Computed values

We ran r2SCAN on Ga7Pt2Ca (I4/mmm) and found that its E_form is -0.54 eV per atom. When LiGe (I41/a) is calculated with r2SCAN, the E_form is -0.30 eV per atom. We ran r2SCAN on GaCuSc (Imm2) and found that its E_form is -0.56 eV per atom. We ran r²SCAN+rVV10 on Sr2KCsCl6 (Immm) and found that its volume per atom is 33.4 Å³ per atom. When PaRa2TlO6 (R-3) is calculated with r2SCAN, the D_calc is 9.49 g/cm^3, the decomposition energy ΔE_d (compound minus competing phases) is -55 meV per atom and the cohesive energy of the solid is 5.66 eV per atom. When CoPd2F6 (P42/mnm) is calculated with PBE+U, the net magnetization is 0.11 Bohr magnetons per atom. When Be3Rh2Eu (P6/mmm) is calculated with PBE, the D_calc is 7.45 g/cm^3, the decomposition energy ΔE_d (compound minus competing phases) is 65 meV per atom, the cohesive energy of the solid is 4.51 eV per atom and the DOS at E_F is 0.60 per eV per atom. We ran PBEsol with the coupling to phonons on LaPdSn (P-62m) and found that its Sommerfeld coefficient is 2.12 mJ/(mol K²). When Ta3ScC4 (Pm-3m) is calculated with r2SCAN, the net magnetization is 0.00 Bohr magnetons per atom. We ran MACE-MPA-0 (machine-learned potential) on WZnSr2O6 (P21/c) (-2% biaxial strain in the (001) plane) and found that its elastic strain energy is 5.403 meV per atom and its average in-plane stress (σ_xx + σ_yy)/2 (tensile > 0) is -3.388 GPa. We ran PBE on MoN on nitride planes Al·Al·Al·Al·Al·Al·Al on GaN at −2.4% strain, In in channel plane 3 (remark: planes in order from the GaN) and found that its areal carrier density is 21.8 10¹²/cm², its buckling of the flattest nitride plane is 0.61 angstrom, its depth of the 2DEG is 5.97 angstrom and its subband splitting ΔE is 1.17 eV. We ran linear response in PBEsol on AcPbBi2 (P4/mmm) and found that its electron-phonon interaction constant λ is 0.91.